First-principles data

r2SCAN+rVV10 with HSE06 band edges predicts that the Fe_Sc defect in BiScS3 (space group P2_1/m, No. 11) has an emission bandwidth at 300 K for hole capture by a center of charge -1 of 0.30 eV.
r2SCAN+rVV10 with HSE06 band edges predicts that the V_Mo defect in ordered MoSe1.5S0.5 (space group P3m1, No. 156) (site 1b at 1/3 2/3 0.49) has an emission bandwidth at 300 K for electron capture by a center of charge 0 of 0.17 eV.
r2SCAN with HSE06 band edges gives Zn on Sc's site in spinel MgSc2Se4 (space group Fd-3m) (remark: further charges may be stable) an emission bandwidth at 300 K for electron capture by a center of charge 0 of 0.38 eV.
r2SCAN with HSE06 band edges gives the V_O defect in Ba2LaTaO6 (space group P2_1/c, No. 14) (site 4e at 0.2 0.0 0.27) (remark: further charges may be stable) an emission bandwidth at 300 K for hole capture by a center of charge +1 of 0.59 eV.
r2SCAN with HSE06 band edges gives the O_i defect in LiNbO3-type MgTiO3 (space group R3c, No. 161) (remark: further charges may be stable) an emission bandwidth at 300 K for hole capture by a center of charge -2 of 0.65 eV.
r2SCAN with HSE06 band edges gives the Sn_Ge defect in ordered AgSn0.5Ge0.5S2 (space group Pmn2_1, No. 31) an emission bandwidth at 300 K for hole capture by a center of charge -2 of 0.46 eV.
r2SCAN with HSE06 band edges predicts that the Ru_i defect in 4H-SiC has an emission bandwidth at 300 K for hole capture by a center of charge +1 of 0.39 eV.
r2SCAN+rVV10 with HSE06 band edges gives the N_Se defect in Sr2GeSe4 (space group Ama2, No. 40) (site 4b at 0.25 0.08 0.81) an emission bandwidth at 300 K for electron capture by a center of charge 0 of 0.42 eV.
r2SCAN with HSE06 band edges gives V on Cu's site in SrCuInS3 (space group P21/m) an emission bandwidth at 300 K for hole capture by a center of charge +1 of 0.37 eV.
r2SCAN with HSE06 band edges gives the V_Sr defect in Sr6Y2Al4O15 (space group C2, No. 5) (site 4c at 0.16 0.56 0.97) (remark: further charges may be stable) an emission bandwidth at 300 K for electron capture by a center of charge -1 of 0.70 eV.
r2SCAN+rVV10 with HSE06 band edges predicts that the Tm_W defect in 2H-WTe2 (remark: further charges may be stable) has an emission bandwidth at 300 K for electron capture by a center of charge 0 of 0.17 eV.
r2SCAN+rVV10 with HSE06 band edges predicts that the O_Te defect in Rb2Te3 (space group Pnma, No. 62) (site 4c at 0.24 0.25 0.78) (remark: further charges may be stable) has an emission bandwidth at 300 K for hole capture by a center of charge -2 of 0.33 eV.
r2SCAN with HSE06 band edges predicts that the N_O defect in Al4CO4 (space group Cmc2_1, No. 36) (site 4a at 0 0.2 0.84) has an emission bandwidth at 300 K for electron capture by a center of charge 0 of 0.66 eV.
hybrid DFT (HSE06) predicts that the Mg_Ga defect in ordered Ga0.125Al0.875N (space group Cm, No. 8) (remark: further charges may be stable) has an emission bandwidth at 300 K for electron capture by a center of charge 0 of 0.56 eV.
r2SCAN+rVV10 with HSE06 band edges gives the N_O defect in TeSe3O (space group P1, No. 1) (site 1a at 0.33 0.8 0.02) (remark: further charges may be stable) an emission bandwidth at 300 K for electron capture by a center of charge 0 of 0.39 eV.
r2SCAN with HSE06 band edges predicts that the V_Zn defect in 6H-ZnS (space group P6_3mc, No. 186) (site 2b at 1/3 2/3 0.83) (remark: further charges may be stable) has an emission bandwidth at 300 K for electron capture by a center of charge -1 of 0.35 eV.
r2SCAN with HSE06 band edges predicts that the Si_O defect in beta-Ga2O3 (site 4i at 0.5 0 0.76) (remark: further charges may be stable) has an emission bandwidth at 300 K for hole capture by a center of charge +2 of 0.68 eV.
r2SCAN+rVV10 with HSE06 band edges predicts that the As_Ga defect in ordered GaSb0.75As0.25 (space group I-42m, No. 121) (remark: further charges may be stable) has an emission bandwidth at 300 K for electron capture by a center of charge +1 of 0.18 eV.
r2SCAN with HSE06 band edges gives the Y_Ta defect in Y3TaO7 (space group C222_1, No. 20) an emission bandwidth at 300 K for electron capture by a center of charge -1 of 0.72 eV.
r2SCAN with HSE06 band edges predicts that the V_Si defect in CdSiAsP (space group I2_12_12_1, No. 24) (remark: further charges may be stable) has an emission bandwidth at 300 K for hole capture by a center of charge -3 of 0.28 eV.
r2SCAN with HSE06 band edges predicts that P on Al's site in InAl3P4 (space group P-43m) has an emission bandwidth at 300 K for electron capture by a center of charge +2 of 0.30 eV.
r2SCAN with HSE06 band edges gives the H_i defect in ordered Hf0.5Ti0.5O2 (space group I4_1/a, No. 88) an emission bandwidth at 300 K for hole capture by a center of charge 0 of 0.63 eV.
r2SCAN+rVV10 with HSE06 band edges predicts that the C_Bi defect in Sr4BiI5 (space group C2/m, No. 12) (remark: further charges may be stable) has an emission bandwidth at 300 K for electron capture by a center of charge 0 of 0.35 eV.
r2SCAN with HSE06 band edges gives Al vacancy in ZnAlON (space group Pmc21) (remark: further charges may be stable) an emission bandwidth at 300 K for hole capture by a center of charge -2 of 0.51 eV.
r2SCAN with HSE06 band edges predicts that the Ge_Sn defect in ordered Sn0.5Ge0.5O2 (space group I4_1md, No. 109) has an emission bandwidth at 300 K for electron capture by a center of charge +1 of 0.64 eV.
r2SCAN with HSE06 band edges gives the Ce_Mg defect in Mg3Al2Si3O12 garnet an emission bandwidth at 300 K for electron capture by a center of charge +2 of 0.76 eV.
r2SCAN with HSE06 band edges predicts that Co on Mo's site in Y2Mo3O12 (space group P-421m) (site 4e at 0.21 0.71 0.64) has an emission bandwidth at 300 K for electron capture by a center of charge 0 of 0.71 eV.
r2SCAN with HSE06 band edges predicts that the Ga_Sc defect in orthorhombic Sr2ScGaO5 has an emission bandwidth at 300 K for electron capture by a center of charge +1 of 0.70 eV.
r2SCAN with HSE06 band edges gives interstitial O in α-Bi2O3 (space group P21/c) an emission bandwidth at 300 K for electron capture by a center of charge +2 of 0.54 eV.
hybrid DFT (HSE06) gives the N_O defect in α-quartz SiO2 an emission bandwidth at 300 K for electron capture by a center of charge 0 of 0.91 eV.
r2SCAN with HSE06 band edges predicts that Sr vacancy in SrMgZnF6 (space group P-31c) (remark: further charges may be stable) has an emission bandwidth at 300 K for electron capture by a center of charge -1 of 0.84 eV.
r2SCAN with HSE06 band edges gives the V_F defect in Na2CaZrSi2O7F2 (space group P2_1/c, No. 14) (site 4e at 0.13 0.61 0.52) (remark: further charges may be stable) an emission bandwidth at 300 K for hole capture by a center of charge 0 of 0.69 eV.